DFT results

formula & symmetry & functional & result \\
\hline
Y$_{3}$Zn$_{4}$Sn$_{4}$ & Immm & DFT (r2SCAN) & ρ × λ (worst axis) 29.3 ×10⁻¹⁶ Ω m² \\
CrCoIr$_{2}$ & Pmm2 & DFT (r2SCAN) & ρ × λ (worst axis) 11.7 ×10⁻¹⁶ Ω m²; transport spin polarization -16 % \\
Ce$_{2}$Mo$_{2}$C$_{3}$ & C2/m & DFT (r2SCAN) & ρ × λ (worst axis) 28.9 ×10⁻¹⁶ Ω m² \\
Y6CuBi2 & P-62m & r²SCAN+rVV10 & ρ × λ (worst axis) 64.1 ×10⁻¹⁶ Ω m²; transport spin polarization 69 % \\
Sr$_{3}$Y$_{3}$MgTe$_{8}$ & R$\bar{3}$m & r²SCAN+rVV10 & ρ × λ (worst axis) 56.3 ×10⁻¹⁶ Ω m² \\
SrZnAs$_{2}$ & Pnma & DFT (r2SCAN) & ρ × λ (worst axis) 764 ×10⁻¹⁶ Ω m² \\
VRhPt2 & P4/mmm & DFT (r2SCAN) & ρ × λ (worst axis) 8.41 ×10⁻¹⁶ Ω m²; transport spin polarization 38 % \\
Y2N & P-3m1 & r²SCAN+rVV10 & ρ × λ (worst axis) 34.5 ×10⁻¹⁶ Ω m² \\
ScNiRhPt & Pmmm & DFT (r2SCAN) & ρ × λ (worst axis) 10.3 ×10⁻¹⁶ Ω m²; transport spin polarization -6 % \\
Ca$_{3}$Zn$_{9}$Al$_{2}$ & Immm & DFT (r2SCAN) & ρ × λ (worst axis) 19.4 ×10⁻¹⁶ Ω m² \\
YCo$_{2}$Ga$_{2}$ & P4/nmm & DFT (r2SCAN) & ρ × λ (worst axis) 26.5 ×10⁻¹⁶ Ω m² \\
Pd$_{2}$Si$_{3}$ & P6$_{3}$/mmc & DFT (r2SCAN) & ρ × λ (worst axis) 14.6 ×10⁻¹⁶ Ω m² \\
LaNiZnGa$_{2}$ & Imm2 & DFT (r2SCAN) & ρ × λ (worst axis) 16.5 ×10⁻¹⁶ Ω m² \\
Pd$_{3}$Au$_{3}$Al$_{2}$ & P$\bar{6}$2m & DFT (r2SCAN) & ρ × λ (worst axis) 11.3 ×10⁻¹⁶ Ω m² \\
Y8SbTe4Se3 & R-3m & r²SCAN+rVV10 & ρ × λ (worst axis) 41.0 ×10⁻¹⁶ Ω m² \\
LaYPd$_{2}$ & P2$_{1}$/m & DFT (r2SCAN) & ρ × λ (worst axis) 24.3 ×10⁻¹⁶ Ω m² \\
Ba$_{2}$Pd$_{6}$GeBi & C2/m & DFT (r2SCAN) & ρ × λ (worst axis) 49.9 ×10⁻¹⁶ Ω m² \\
W$_{2}$CrIr$_{9}$ & P4/mmm & DFT (r2SCAN) & ρ × λ (worst axis) 20.8 ×10⁻¹⁶ Ω m²; transport spin polarization -5 % \\
Ho2CdGe2 & P4/mbm & DFT (r2SCAN) & ρ × λ (worst axis) 40.2 ×10⁻¹⁶ Ω m² \\
Mo$_{3}$Rh$_{6}$Pt & P2$_{1}$/m & DFT (r2SCAN) & ρ × λ (worst axis) 22.0 ×10⁻¹⁶ Ω m² \\
VWIr2 & Cmmm & DFT (r2SCAN) & ρ × λ (worst axis) 8.72 ×10⁻¹⁶ Ω m² \\
Sc$_{2}$Rh$_{4}$GaSn & R$\bar{3}$m & DFT (r2SCAN) & ρ × λ (worst axis) 13.6 ×10⁻¹⁶ Ω m²; transport spin polarization 22 % \\
Ba$_{3}$AuZn$_{3}$ & C2/m & DFT (r2SCAN) & ρ × λ (worst axis) 49.6 ×10⁻¹⁶ Ω m² \\
Sc$_{2}$RuAl & P4/mmm & DFT (r2SCAN) & ρ × λ (worst axis) 16.3 ×10⁻¹⁶ Ω m² \\
Ti$_{3}$Fe$_{8}$Ge & R3m & DFT (r2SCAN) & ρ × λ (worst axis) 19.0 ×10⁻¹⁶ Ω m²; transport spin polarization 7 % \\
La$_{2}$AuSb$_{4}$ & P$\bar{4}$m2 & r²SCAN+rVV10 & ρ × λ (worst axis) 93.9 ×10⁻¹⁶ Ω m² \\
TiPtCu2 & P21/m & DFT (r2SCAN) & ρ × λ (worst axis) 15.8 ×10⁻¹⁶ Ω m² \\
Y$_{4}$Ag$_{3}$Al & P4/mmm & DFT (r2SCAN) & ρ × λ (worst axis) 20.0 ×10⁻¹⁶ Ω m² \\
Zr$_{3}$Ti$_{2}$Co$_{4}$ & C2/m & DFT (r2SCAN) & ρ × λ (worst axis) 27.7 ×10⁻¹⁶ Ω m² \\
InZr$_{4}$Te$_{8}$ & R$\bar{3}$m & r²SCAN+rVV10 & ρ × λ (worst axis) 218 ×10⁻¹⁶ Ω m² \\
Ca$_{4}$MgGa$_{2}$ & R$\bar{3}$m & DFT (r2SCAN) & ρ × λ (worst axis) 46.7 ×10⁻¹⁶ Ω m² \\
Sc$_{3}$Sb$_{2}$Te & Immm & r²SCAN+rVV10 & ρ × λ (worst axis) 25.0 ×10⁻¹⁶ Ω m² \\